DFT results

| crystal | space group | system | measured | method | remark | result |
|---|---|---|---|---|---|---|
| MgCdSeTe | Cc | (010) surface, 13.2 Å film | - | HSE06 | - | surface electron affinity (EA) 3.61 eV |
| (110)-oriented YSc$_3$O$_6$ surface | Ia$\bar{3}$, no. 206 | ScO termination above O and Sc$_2$O$_2$, from the bulk band edges | - | HSE06 | - | surface electron affinity (EA) 1.10 eV |
| (011)-oriented alpha-manganese sulfate surface | - | 2 O termination above 2 O and S, from the bulk band edges | - | HSE06 | - | surface electron affinity (EA) 2.23 eV |
| (001)-oriented Ba$_2$Sb$_3$ surface | P2$_1$/c, no. 14 | a half-occupied layer of Ba termination above a half-occupied layer of Ba and Sb, from the bulk band edges | - | r²SCAN+rVV10 | - | surface electron affinity (EA) 1.73 eV |
| (11$\bar{2}$0)-oriented CoSc$_7$I$_{12}$ surface | R$\bar{3}$, no. 148 | I termination above I, I and Sc, from the bulk band edges | - | r²SCAN+rVV10 | - | surface electron affinity (EA) 4.20 eV |
| AgMnSnS₄ | Imma, orthorhombic | (110) slab, terminated by half a plane of Ag, with S beneath, from the bulk band edges | - | r2SCAN | - | surface electron affinity (EA) 5.58 eV |
| (001)-oriented Pb$_2$HgCrO$_6$ surface | P$\bar{1}$, no. 2 | O termination above PbO, from the bulk band edges | - | r²SCAN+rVV10 | - | surface electron affinity (EA) 4.59 eV |
| (001)-oriented Ca$_5$Se$_4$S surface | Immm, no. 71 | a half-occupied layer of CaSe termination above CaSe and CaS, from the bulk band edges | - | r²SCAN+rVV10 | - | surface electron affinity (EA) 2.55 eV |
| (001)-oriented MgGa$_2$V$_3$O$_8$ surface | C2/m, no. 12 | Ga termination above 4 O, from the bulk band edges | - | HSE06 | - | surface electron affinity (EA) 3.29 eV |
| (100)-oriented Ca$_3$Ti$_2$O$_7$ surface | I4/mmm, no. 139 | Ca$_3$Ti$_2$O$_7$ termination above Ca$_3$Ti$_2$O$_7$, from the bulk band edges | - | HSE06 | - | surface electron affinity (EA) 2.37 eV |
| (101)-oriented BeSnSb$_2$ surface | I$\bar{4}$2d, no. 122 | a half-occupied layer of Sb termination above Sn, from the bulk band edges | - | r²SCAN+rVV10 | - | surface electron affinity (EA) 4.23 eV |
| AsTeS3 | P21/c | (011) surface, ending in S over Te, from the bulk band edges | - | r²SCAN+rVV10 | - | surface electron affinity (EA) 4.96 eV |
| (100)-oriented Bi$_4$CoAl$_7$O$_{18}$ surface | P2, no. 3 | Bi termination above AlO$_2$, from the bulk band edges | - | r²SCAN+U | - | surface electron affinity (EA) 2.21 eV |
| (101)-oriented K$_2$HgO$_2$ surface | I4/mmm, no. 139 | K termination above O, from the bulk band edges | - | r2SCAN | - | surface electron affinity (EA) 0.94 eV |
| (001)-oriented HgCd$_3$Te$_4$ surface | P$\bar{4}$m2, no. 115 | a half-occupied layer of Hg termination above Te, from the bulk band edges | - | r²SCAN+rVV10 | - | surface electron affinity (EA) 4.51 eV |
| (110)-oriented Cu$_3$POSe$_3$ surface | Cm, no. 8 | a half-occupied layer of Se termination above CuSe, from the bulk band edges | - | HSE06 | - | surface electron affinity (EA) 4.21 eV |
| baryte (barium sulfate) | - | (210) surface, O termination above O and BaSO$_2$, from the bulk band edges | - | r2SCAN | - | surface electron affinity (EA) 0.70 eV |
| Ca2Hf3O8 | C2/m | (100) surface, ending in Ca over 4 O, from the bulk band edges | - | r2SCAN | - | surface electron affinity (EA) -0.24 eV |
| (10$\bar{1}$)-oriented praseodymium metaborate surface | C2/c, no. 15 | 2 O termination above B, from the bulk band edges | - | r2SCAN | 4f levels left out | surface electron affinity (EA) 0.77 eV |
| (010)-oriented Cu$_2$CdSnSeS$_3$ surface | Cm, no. 8 | a half-occupied layer of CuS termination above CdSnSeS, from the bulk band edges | - | r2SCAN | - | surface electron affinity (EA) 5.39 eV |
| (11$\bar{2}$0)-oriented Mg$_2$Pb$_3$S$_4$Se surface | R$\bar{3}$m, no. 166 | 6.0 Å film | - | PBEsol | - | surface electron affinity (EA) 4.41 eV |
| bismuth oxyiodide | - | two-dimensional crystal, +0.75% biaxial strain in its plane | - | HSE06@PBE | - | electron affinity (EA) 4.66 eV |
| (010)-oriented Ba$_2$HgAsSb surface | P2$_1$/m, no. 11 | 9.4 Å film | - | r²SCAN+SOC | - | surface electron affinity (EA) 2.84 eV |
| ZnCoPdO4 | Imma | (110) surface, ending in CoPdO4 over Zn, from the bulk band edges | - | HSE06 | - | surface electron affinity (EA) 5.13 eV |
| Mg2CdS3 | Fdd2 | (010) surface, ending in MgCdS2 over S, from the bulk band edges | - | HSE06 | - | surface electron affinity (EA) 3.52 eV |
| (11$\bar{2}$0)-oriented barium nitride hydride surface | P$\bar{3}$m1, no. 164 | 7.7 Å film | - | WC | - | surface electron affinity (EA) 0.94 eV |
| (111)-oriented fluorite hafnium oxide surface | - | O termination above Hf, from the bulk band edges | HfO2 (phase not stated): surface electron affinity 2.5 eV | r2SCAN | - | surface electron affinity (EA) 2.81 eV |
| (111)-oriented antiferroelectric sodium cyanide surface | Pmmn, no. 59 | C termination above Na, from the bulk band edges | - | r2SCAN | - | surface electron affinity (EA) 1.44 eV |
| (100)-oriented Rb$_2$MgHF$_3$ surface | Immm, no. 71 | 10.1 Å film | - | r2SCAN | - | surface electron affinity (EA) 0.38 eV |
| (11$\bar{2}$0)-oriented Co$_2$Sn$_3$Te$_3$ surface | R$\bar{3}$, no. 148 | 2 Sn termination above 2 Te, from the bulk band edges | - | HSE06 | - | surface electron affinity (EA) 3.85 eV |
| (100)-oriented TiAuIn surface | F$\bar{4}$3m, no. 216 | TiIn termination above Au, from the bulk band edges | - | r2SCAN | - | surface electron affinity (EA) 4.08 eV |
| MnSb2O4 | P42/mbc | (110) surface, ending in O over Sb and O, from the bulk band edges | - | HSE06 | - | surface electron affinity (EA) 3.56 eV |